First-principles data

When Fe5Ni6Ga(011) (Immm, no. 71) is calculated with DFT-r2SCAN, the surface energy γ is 2.32 J/m^2. We ran r2SCAN+rVV10 on GaF3·3H2O (R3m, no. 160) and found that its conduction-band effective mass is 0.53 m_0. We ran DFT-r2SCAN on AgZn2AlSe4 (I-42m, no. 121) (remark: signs depend on the cell's orientation) and found that its second-harmonic generation coefficient d14 is -18.9 pm/V. We ran DFT-r2SCAN on Sr3Rh4Pb13 (Pm-3n, no. 223) and found that its N(E_F) with SOC is 0.49 per eV per atom. We ran DFT-r2SCAN on ScHfCu6 (Pmm2, no. 25) and found that its G-modulus is 42.3 GPa, its Young's modulus of elasticity is 115 GPa, its Poisson ratio is 0.36, its calculated density is 9.05 g cm⁻³, its bulk modulus −V(∂P/∂V) is 136 GPa and its A^U is 0.48. When GaAlAsP (R3m, no. 160) is calculated with DFT-r2SCAN, the largest electro-optic tensor element r_ij is 1.86 pm/V, the (n³r)_max is 49.8 pm/V and the maximum electro-optic figure of merit n³r/ε (ε along the field) is 4.51 pm/V. When ordered Hf0.875Ti0.125O2 (P-1, no. 2) is calculated with DFT-r2SCAN, the O a-axis RMS displacement at 298 K is 0.068 angstrom, the RMS atomic displacement (O, b axis, 298 K) is 0.069 angstrom and the rms displacement of O along c at 298 K is 0.075 angstrom. We ran rVV10 on NbMoSeTe3 (P3m1, no. 156) and found that its lowest optical phonon frequency at Γ (imaginary shown as negative) is 20.67 cm^-1. When Ga2Al2BP5 (R3m, no. 160) is calculated with DFT-r2SCAN, the mean atomic volume is 18.7 Å^3/atom. We ran DFT-r2SCAN on RbLiGeF6 (P312, no. 149) and found that its energy above the convex hull is 14 meV per atom, its cohesive energy E_c is 4.25 eV/atom and its calculated density is 3.34 g cm⁻³. We ran r2SCAN + spin-orbit coupling on CaZn7O8 (P3m1, no. 156) and found that its intrinsic thermopower at 900 K with a scattering rate proportional to the density of states is -824 μV/K. When TiGeTe4 (Cmc21, no. 36) is calculated with DFT-HSE06, the calculated minimum vertical gap between the valence and conduction bands is 0.86 eV, the calculated band gap with SOC is 0.62 eV and the calculated minimum vertical band gap in the presence of SOC is 0.69 eV.